DFT results

Crystal; Space group; System; Method; Result
Rh3Co; Pm-3m; -; DFT-PBEsol; magnetic moment per atom 0.68 μB per atom
CaIr4Sn6; I-42m; -; DFT-r2SCAN; "ε_2^inter(0.5 eV) 15; ε_2^inter(0.75 eV) 5.5; ε_2^inter(1 eV) 9.5; ε_2^inter(1.25 eV) 11; ε_2^inter(1.5 eV) 8.8; ε_2^inter(2 eV) 9.2"
Mg2ZnIn8; P4/mmm; -; DFT-r2SCAN; incompressibility 45 GPa
Sc4FeSb; C2/c; -; DFT-r2SCAN; "size of the spin moment per scandium atom with spin-orbit interaction included 0.35 μ_B; size of the spin moment per iron atom with spin-orbit interaction included 2.00 μ_B; total spin moment M_spin with spin–orbit coupling (SOC) 0.80 μB per formula unit"
hcp Er(0001)/hexagonal Ho(0001) interface; -; -; r2SCAN+rVV10; "interface separation energy 2.68 J m⁻²; minimum distance across the interface d_min 3.46 angstrom; contact potential difference -0.00393 eV"
Pd5PbSi; P4/mmm; -; DFT-r2SCAN; "ε_2^inter(0.5 eV) 23; ε_2^inter(0.75 eV) 67; ε_2^inter(1 eV) 61; ε_2^inter(1.25 eV) 50; ε_2^inter(1.5 eV) 42; ε_2^inter(2 eV) 21"
Y2MgSe4 spinel; -; Y_Mg center, growth conditions most conducive to defect formation; r2SCAN+rVV10 with HSE06 band edges; "E_f(q = +1, E_F = E_VBM) -1.33 eV; E_f(q = 0, E_F = E_VBM) 0.80 eV"
Ni4Pd; Immm; -; DFT-r2SCAN; "net magnetization 0.69 T; spin polarisation at the Fermi level -77 %"